DFT (r2SCAN) gives Y2CuSi (space group Amm2) a field gradient Vzz (Cu) of 4.26 ×10²¹ V/m², a field gradient's asymmetry (Cu) of 0.11, a quadrupole coupling size (Cu) of 22.7 MHz, a highest NQR line (Cu) of 11.4 MHz, a field gradient Vzz (Si) of -1.26 ×10²¹ V/m² and a field gradient's asymmetry (Si) of 0.21.

r2SCAN+rVV10 gives Ca3Zn2Sb4 (space group C2/m, monoclinic) a field gradient Vzz (Zn) of 0.92 ×10²¹ V/m², a field gradient's asymmetry (Zn) of 0.93, a quadrupole coupling size (Zn) of 2.71 MHz and a highest NQR line (Zn) of 0.725 MHz.

DFT (r2SCAN) gives ZrZn2In (space group P4/mmm, tetragonal) a field gradient Vzz (Zr) of -2.08 ×10²¹ V/m², a field gradient's asymmetry (Zr) of 0.00, a quadrupole coupling size (Zr) of 8.87 MHz, a highest NQR line (Zr) of 2.66 MHz, a field gradient Vzz (Zn) of 5.15 ×10²¹ V/m² and a field gradient's asymmetry (Zn) of 0.13.

r2SCAN+rVV10 gives SrSb2S4 (space group Cmcm, orthorhombic) a field gradient Vzz (Sr) of 5.12 ×10²¹ V/m², a field gradient's asymmetry (Sr) of 0.21, a quadrupole coupling size (Sr) of 37.8 MHz, a highest NQR line (Sr) of 6.27 MHz, a field gradient Vzz (Sb) of -4.17 ×10²¹ V/m² and a field gradient's asymmetry (Sb) of 0.17.

r2SCAN+rVV10 gives NbN2F5 (space group Imm2, orthorhombic) a field gradient Vzz (Nb) of 20.8 ×10²¹ V/m², a field gradient's asymmetry (Nb) of 0.03, a quadrupole coupling size (Nb) of 161 MHz, a highest NQR line (Nb) of 26.9 MHz, a field gradient Vzz (N) of -11.4 ×10²¹ V/m² and a field gradient's asymmetry (N) of 0.01.

DFT (r2SCAN) gives Na2Mg3(SO4)3(OH)2·4H2O (space group Cmc21, orthorhombic) a field gradient Vzz (Na) of 1.03 ×10²¹ V/m², a field gradient's asymmetry (Na) of 0.72, a quadrupole coupling size (Na) of 2.60 MHz and a highest NQR line (Na) of 1.41 MHz.

DFT (r2SCAN) predicts that LaInS3 (space group P21/m) has a field gradient Vzz (La) of 9.96 ×10²¹ V/m², a field gradient's asymmetry (La) of 0.81, a quadrupole coupling size (La) of 49.6 MHz, a highest NQR line (La) of 9.88 MHz, a field gradient Vzz (In) of -9.72 ×10²¹ V/m² and a field gradient's asymmetry (In) of 0.24.

r2SCAN+rVV10 gives FrAs4O6Cl (space group P6/mmm, hexagonal) a field gradient Vzz (Fr) of -2.92 ×10²¹ V/m², a field gradient's asymmetry (Fr) of 0.00, a field gradient Vzz (As) of -25.3 ×10²¹ V/m², a field gradient's asymmetry (As) of 0.00, a quadrupole coupling size (As) of 190 MHz and a highest NQR line (As) of 95.1 MHz.